Simulation summary

B<sub>4</sub>Co<sub>4</sub>Tb [P4<sub>2</sub>/nmc] was studied in r²SCAN, where its energy above the ground-state hull equals 16 meV/atom, its DOS at the Fermi level equals 0.38 per eV per atom, its bare Sommerfeld coefficient equals 8.10 mJ/(mol K²), its theoretical density equals 8.40 g/cm3 and its total magnetic moment μ<sub>tot</sub> excluding 4f electrons equals 0.00 μB per formula unit.

C<sub>3</sub>Hf<sub>2</sub>Ti [Pnma] was studied in r²SCAN, where its energy above the ground-state hull equals 51 meV/atom, its crystal binding energy relative to isolated atoms equals 7.71 eV atom⁻¹, its DOS at the Fermi level equals 0.12 per eV per atom, its bare Sommerfeld coefficient equals 1.68 mJ/(mol K²), its theoretical density equals 10.36 g/cm3 and its formation enthalpy with spin-orbit coupling equals -1.001 eV atom⁻¹.

Co<sub>5</sub>HfP<sub>2</sub> [Immm] was studied in r²SCAN, where its energy above the ground-state hull equals 128 meV/atom, its crystal binding energy relative to isolated atoms equals 5.10 eV atom⁻¹, its DOS at the Fermi level equals 0.50 per eV per atom, its bare Sommerfeld coefficient equals 9.52 mJ/(mol K²), its theoretical density equals 9.55 g/cm3 and its formation enthalpy with spin-orbit coupling equals -0.500 eV atom⁻¹.

IrMgRhTa [F-43m] was studied in r²SCAN, where its energy above the ground-state hull equals 26 meV/atom, its crystal binding energy relative to isolated atoms equals 6.20 eV atom⁻¹, its DOS at the Fermi level equals 0.72 per eV per atom, its bare Sommerfeld coefficient equals 6.80 mJ/(mol K²), its theoretical density equals 13.53 g/cm3 and its formation enthalpy with spin-orbit coupling equals -0.640 eV atom⁻¹.

TiFe2Pt9 [P4/mmm] was studied in r²SCAN, where its energy above the ground-state hull equals 0.0 meV/atom, its crystal binding energy relative to isolated atoms equals 5.95 eV atom⁻¹, its DOS at the Fermi level equals 0.60 per eV per atom, its bare Sommerfeld coefficient equals 17.0 mJ/(mol K²), its theoretical density equals 17.93 g/cm3 and its formation enthalpy with spin-orbit coupling equals -0.500 eV atom⁻¹.

CaCuIrO<sub>5</sub> [P1] was studied in r²SCAN, where its energy above the ground-state hull equals 66 meV/atom, its crystal binding energy relative to isolated atoms equals 4.80 eV atom⁻¹, its DOS at the Fermi level equals 0.31 per eV per atom, its bare Sommerfeld coefficient equals 5.84 mJ/(mol K²), its theoretical density equals 6.52 g/cm3 and its formation enthalpy with spin-orbit coupling equals -1.403 eV atom⁻¹.

Within r²SCAN, CoNiCuSi [F-43m] is found to have an energy above the ground-state hull of 55 meV/atom, a crystal binding energy relative to isolated atoms of 4.75 eV atom⁻¹, a DOS at the Fermi level of 0.29 per eV per atom, a bare Sommerfeld coefficient of 2.72 mJ/(mol K²) and a theoretical density of 8.07 g/cm3.

Within r²SCAN, IrLa<sub>3</sub>Rh<sub>2</sub>Sn<sub>3</sub> [P-62m] is found to have an energy above the ground-state hull of 2 meV/atom, a crystal binding energy relative to isolated atoms of 5.31 eV atom⁻¹, a DOS at the Fermi level of 0.79 per eV per atom, a bare Sommerfeld coefficient of 16.83 mJ/(mol K²), a theoretical density of 9.36 g/cm3 and a formation enthalpy with spin-orbit coupling of -0.914 eV atom⁻¹.

Al<sub>2</sub>EuGe<sub>2</sub> [P-3m1] was studied in r²SCAN, where its energy above the ground-state hull equals 0.0 meV/atom, its crystal binding energy relative to isolated atoms equals 3.94 eV atom⁻¹, its DOS at the Fermi level equals 0.27 per eV per atom, its bare Sommerfeld coefficient equals 3.15 mJ/(mol K²) and its theoretical density equals 5.27 g/cm3.

Within r²SCAN, Er<sub>7</sub>Ni<sub>2</sub>Te<sub>2</sub> [Imm2] is found to have an energy above the ground-state hull of 0.0 meV/atom, a DOS at the Fermi level of 0.68 per eV per atom, a bare Sommerfeld coefficient of 17.5 mJ/(mol K²), a theoretical density of 9.19 g/cm3, a total magnetic moment μ<sub>tot</sub> excluding 4f electrons of 0.43 μB per formula unit and a formation enthalpy with spin-orbit coupling of -0.754 eV atom⁻¹.

Within r²SCAN, Al<sub>2</sub>CoHf<sub>2</sub>Ir<sub>2</sub>Ni [P-4m2] is found to have an energy above the ground-state hull of 8 meV/atom, a crystal binding energy relative to isolated atoms of 6.30 eV atom⁻¹, a DOS at the Fermi level of 0.41 per eV per atom, a bare Sommerfeld coefficient of 7.76 mJ/(mol K²), a theoretical density of 12.76 g/cm3 and a formation enthalpy with spin-orbit coupling of -0.856 eV atom⁻¹.

Within r2SCAN+rVV10, ordered Ba<sub>1.5</sub>Ca<sub>0.5</sub>Sb [Immm] is found to have an energy above the ground-state hull of 53 meV/atom, a crystal binding energy relative to isolated atoms of 3.50 eV atom⁻¹, a DOS at the Fermi level of 0.37 per eV per atom, a bare Sommerfeld coefficient of 2.61 mJ/(mol K²), a theoretical density of 4.78 g/cm3 and a formation enthalpy with spin-orbit coupling of -1.087 eV atom⁻¹.

Au<sub>4</sub>GeMg [C2/c] was studied in r²SCAN, where its energy above the ground-state hull equals 100 meV/atom, its crystal binding energy relative to isolated atoms equals 3.39 eV atom⁻¹, its DOS at the Fermi level equals 0.28 per eV per atom, its bare Sommerfeld coefficient equals 4.02 mJ/(mol K²), its theoretical density equals 13.83 g/cm3 and its formation enthalpy with spin-orbit coupling equals -0.178 eV atom⁻¹.

Within r²SCAN, Y4AlGe8 [Pmm2] is found to have an energy above the ground-state hull of 69 meV/atom, a crystal binding energy relative to isolated atoms of 4.51 eV atom⁻¹, a DOS at the Fermi level of 0.27 per eV per atom, a bare Sommerfeld coefficient of 8.2 mJ/(mol K²) and a theoretical density of 5.87 g/cm3.

As<sub>2</sub>FePdSr [I-4m2] was studied in r²SCAN, where its energy above the ground-state hull equals 40 meV/atom, its crystal binding energy relative to isolated atoms equals 3.96 eV atom⁻¹, its DOS at the Fermi level equals 0.45 per eV per atom, its bare Sommerfeld coefficient equals 5.35 mJ/(mol K²) and its theoretical density equals 6.55 g/cm3.

Rh<sub>5</sub>Ru [P4/mmm] was studied in r²SCAN, where its energy above the ground-state hull equals 10 meV/atom, its crystal binding energy relative to isolated atoms equals 5.58 eV atom⁻¹, its DOS at the Fermi level equals 1.14 per eV per atom, its bare Sommerfeld coefficient equals 16.14 mJ/(mol K²) and its theoretical density equals 12.45 g/cm3.

Al<sub>8</sub>Ba<sub>3</sub>Mg<sub>3</sub> [Immm] was studied in r²SCAN, where its energy above the ground-state hull equals 40 meV/atom, its crystal binding energy relative to isolated atoms equals 3.05 eV atom⁻¹, its DOS at the Fermi level equals 0.24 per eV per atom, its bare Sommerfeld coefficient equals 7.8 mJ/(mol K²) and its theoretical density equals 3.27 g/cm3.

Ca<sub>12</sub>PtZn<sub>6</sub> [Im-3] was studied in r²SCAN, where its energy above the ground-state hull equals 104 meV/atom, its crystal binding energy relative to isolated atoms equals 2.27 eV atom⁻¹, its DOS at the Fermi level equals 0.85 per eV per atom, its bare Sommerfeld coefficient equals 38.2 mJ/(mol K²), its theoretical density equals 3.24 g/cm3 and its formation enthalpy with spin-orbit coupling equals -0.190 eV atom⁻¹.

Within r²SCAN, Fe<sub>3</sub>NbNi<sub>12</sub> [P4/mmm] is found to have an energy above the ground-state hull of 23 meV/atom, a crystal binding energy relative to isolated atoms of 4.91 eV atom⁻¹, a DOS at the Fermi level of 0.56 per eV per atom, a bare Sommerfeld coefficient of 21.1 mJ/(mol K²) and a theoretical density of 8.97 g/cm3.

Within r²SCAN, CoNi<sub>15</sub> [P4/mmm] is found to have an energy above the ground-state hull of 5 meV/atom, a crystal binding energy relative to isolated atoms of 4.66 eV atom⁻¹, a DOS at the Fermi level of 1.09 per eV per atom, a bare Sommerfeld coefficient of 41.0 mJ/(mol K²) and a theoretical density of 9.24 g/cm3.

Within r²SCAN, Ta<sub>4</sub>Zn<sub>5</sub> [I4/mmm] is found to have an energy above the ground-state hull of 91 meV/atom, a crystal binding energy relative to isolated atoms of 4.42 eV atom⁻¹, a DOS at the Fermi level of 0.43 per eV per atom, a bare Sommerfeld coefficient of 9.09 mJ/(mol K²), a theoretical density of 12.16 g/cm3 and a formation enthalpy with spin-orbit coupling of -0.063 eV atom⁻¹.

IrNiSn<sub>2</sub> [Pmma] was studied in r²SCAN, where its energy above the ground-state hull equals 64 meV/atom, its crystal binding energy relative to isolated atoms equals 4.77 eV atom⁻¹, its DOS at the Fermi level equals 0.48 per eV per atom, its bare Sommerfeld coefficient equals 4.52 mJ/(mol K²), its theoretical density equals 11.02 g/cm3 and its formation enthalpy with spin-orbit coupling equals -0.189 eV atom⁻¹.

MnPd<sub>5</sub> [P-62m] was studied in r²SCAN, where its energy above the ground-state hull equals 30 meV/atom, its crystal binding energy relative to isolated atoms equals 4.19 eV atom⁻¹, its DOS at the Fermi level equals 0.76 per eV per atom, its bare Sommerfeld coefficient equals 10.68 mJ/(mol K²) and its theoretical density equals 10.86 g/cm3.

MoGaGe [Fdd2] was studied in r²SCAN, where its energy above the ground-state hull equals 31 meV/atom, its crystal binding energy relative to isolated atoms equals 4.25 eV atom⁻¹, its DOS at the Fermi level equals 0.59 per eV per atom, its bare Sommerfeld coefficient equals 4.14 mJ/(mol K²) and its theoretical density equals 8.76 g/cm3.

C<sub>2</sub>Ga<sub>2</sub>Mo<sub>3</sub>Ti [P3m1] was studied in r²SCAN, where its energy above the ground-state hull equals 69 meV/atom, its crystal binding energy relative to isolated atoms equals 5.66 eV atom⁻¹, its DOS at the Fermi level equals 0.42 per eV per atom, its bare Sommerfeld coefficient equals 8.00 mJ/(mol K²) and its theoretical density equals 7.83 g/cm3.

Within r²SCAN, AlAuCu<sub>14</sub> [Amm2] is found to have an energy above the ground-state hull of 21 meV/atom, a crystal binding energy relative to isolated atoms of 3.89 eV atom⁻¹, a DOS at the Fermi level of 0.29 per eV per atom, a bare Sommerfeld coefficient of 11.0 mJ/(mol K²), a theoretical density of 9.59 g/cm3 and a formation enthalpy with spin-orbit coupling of -0.045 eV atom⁻¹.

Within r²SCAN, CHf<sub>2</sub>Sb [P6<sub>3</sub>/mmc] is found to have an energy above the ground-state hull of 25 meV/atom, a crystal binding energy relative to isolated atoms of 6.55 eV atom⁻¹, a DOS at the Fermi level of 0.43 per eV per atom, a bare Sommerfeld coefficient of 4.04 mJ/(mol K²), a theoretical density of 11.75 g/cm3 and a formation enthalpy with spin-orbit coupling of -0.831 eV atom⁻¹.

Within r²SCAN, Ga<sub>6</sub>Sc<sub>5</sub>Zr<sub>5</sub> [Amm2] is found to have an energy above the ground-state hull of 16 meV/atom, a crystal binding energy relative to isolated atoms of 4.68 eV atom⁻¹, a DOS at the Fermi level of 0.73 per eV per atom, a bare Sommerfeld coefficient of 27.5 mJ/(mol K²) and a theoretical density of 5.58 g/cm3.

LaS<sub>3</sub>U [Pnma] was studied in r²SCAN, where its energy above the ground-state hull equals 0.0 meV/atom, its crystal binding energy relative to isolated atoms equals 5.89 eV atom⁻¹, its DOS at the Fermi level equals 0.16 per eV per atom, its bare Sommerfeld coefficient equals 1.90 mJ/(mol K²), its theoretical density equals 6.53 g/cm3 and its formation enthalpy with spin-orbit coupling equals -2.220 eV atom⁻¹.

Cu<sub>2</sub>SrZn<sub>2</sub> [I4/mmm] was studied in r²SCAN, where its energy above the ground-state hull equals 65 meV/atom, its crystal binding energy relative to isolated atoms equals 2.63 eV atom⁻¹, its DOS at the Fermi level equals 0.49 per eV per atom, its bare Sommerfeld coefficient equals 5.75 mJ/(mol K²) and its theoretical density equals 6.15 g/cm3.

MgY<sub>5</sub>Zn<sub>6</sub> [Immm] was studied in r²SCAN, where its energy above the ground-state hull equals 33 meV/atom, its crystal binding energy relative to isolated atoms equals 2.95 eV atom⁻¹, its DOS at the Fermi level equals 0.58 per eV per atom, its bare Sommerfeld coefficient equals 16.3 mJ/(mol K²) and its theoretical density equals 5.47 g/cm3.

Within r²SCAN, YRuIn2 [Cmcm] is found to have an energy above the ground-state hull of 29 meV/atom, a crystal binding energy relative to isolated atoms of 4.23 eV atom⁻¹, a DOS at the Fermi level of 0.45 per eV per atom, a bare Sommerfeld coefficient of 4.20 mJ/(mol K²) and a theoretical density of 8.01 g/cm3.